First-principles data

| Formula | Symmetry | Functional | Result |
|---|---|---|---|
| Cd6SeS2Te3 | P31m | r2SCAN+SOC | volume of the unit cell (Z = 1) 368.3 Å³ |
| Ba2NiThO6 | P6_3/mmc | r²SCAN | unit-cell volume (40 atoms) 610.8 Å³; volume per atom 15.27 Å³ |
| NaSm2US6 | R3 | r2SCAN+rVV10 | cell volume (hexagonal axes) 776.4 Å³; number of formula units Z 3 |
| Ni2AlSi2 | P-3m1 | MACE-MPA-0 (machine-learned potential) | unit cell volume (5 atoms) 63.49 Å³ |
| Li3Ag7Sn2 | Fmmm | r²SCAN | cell volume V (48 atoms) 843.4 Å³; volume per atom 17.57 Å³ |
| La4Hf3ZrGe4 | C2/m | r²SCAN | cell volume 606.4 Å³; number of formula units Z 2 |
| BaAuP | P-6m2 | SevenNet-0 (machine-learned potential) | unit-cell volume (9 atoms) 238.7 Å³ |
| Cs2AsBrCl4 | Cm | r2SCAN+rVV10 | cell volume 548.8 Å³; number of formula units Z 2 |
| VNiGeSi | Pm | GGA-PBE | conventional cell volume (Z = 2) 112.4 Å³ |
| CuZnGe | F-43m | HSE | unit-cell volume 191.5 Å³; number of atoms in the cell 12 |
| MoOBr2 | C2/m | LDA | cell volume V 322.3 Å³; number of atoms in the cell 16 |
| CdO | P4_2/mnm | GGA-PBEsol | volume of the unit cell 136.3 Å³; number of formula units Z 4 |
| LuCuAs2 | P4/nmm | r²SCAN | unit-cell volume (Z = 2) 143.1 Å³ |
| SrZnOTe | P63mc | MACE-MPA-0 (machine-learned potential) | unit-cell volume (8 atoms) 192.1 Å³ |
| MoGa | I4_1/amd | r²SCAN | cell volume (16 atoms) 244.7 Å³ |
| ordered Ge0.75Si0.25 | Pmma | r²SCAN | cell volume V (32 atoms) 706.9 Å³ |
| ordered WS1.5Te0.5 | P3m1 | rev-vdW-DF2 | unit cell volume (6 atoms) 117.6 Å³; volume per atom 19.61 Å³ |
| RuCo4Al5 | Cmmm | GGA-PBEsol | volume of the unit cell 233.9 Å³; number of atoms in the cell 20 |
| Ti2WSi2Ge4 | C2 | MACE-MPA-0 (machine-learned potential) | cell volume (18 atoms) 270.1 Å³; volume per atom 15.01 Å³ |
| Ba2Mg4AgAuSi2 | Amm2 | LDA | cell volume V 470.2 Å³; number of formula units Z 2 |
| HfTaCP | R3m | r²SCAN | unit cell volume (hexagonal axes, 12 atoms) 170.2 Å³; volume per atom 14.18 Å³ |
| SrZn4Te5 | P2_13 | r2SCAN+rVV10 | unit cell volume 1169 Å³; number of atoms in the cell 40 |
| NbSnS2Se2 | P2/m | PBE+D3(BJ) | unit cell volume 135.3 Å³; number of formula units Z 1 |
| Mg3Ga2As4 | P-3m1 | r2SCAN+rVV10 | unit-cell volume 202.4 Å³; number of formula units Z 1 |